Calculated properties

Within r2SCAN, BaInO (barium indium oxide) (P4/mmm) is found to have a unit cell volume of 348.2 Å³ and a number of formula units Z of 5.

double perovskite strontium yttrium tantalate was studied in LDA, where its unit cell volume (Z = 2) equals 269.8 Å³ and its volume per atom equals 13.49 Å³.

Within r2SCAN, Rb2CaNiH6 (Fm-3m) is found to have a cell volume V (Z = 4) of 555.6 Å³.

ordered AlAs$_{0.5}$P$_{0.5}$ (P$\bar{4}$m2) was studied in LAK, where its cell volume V equals 88.38 Å³ and its number of atoms in the cell equals 4.

SiSn (Pnnm) was studied in PET-OMAD-S (machine-learned potential), where its unit cell volume equals 214.0 Å³ and its number of formula units Z equals 4.

Within HSE06, caesium silver bismuth chloride double perovskite is found to have a unit cell volume of 1292 Å³, a number of formula units Z of 4 and a volume per atom of 32.30 Å³.

HfBeZn (P-6m2) was studied in r2SCAN, where its volume of the conventional unit cell equals 88.74 Å³ and its number of atoms in the cell equals 6.

GeF$_{4}$ (tetrafluorogermane) (I$\bar{4}$3m) was studied in CHGNet 0.3.0+D3(BJ) (machine-learned potential), where its unit cell volume (Z = 2) equals 158.0 Å³.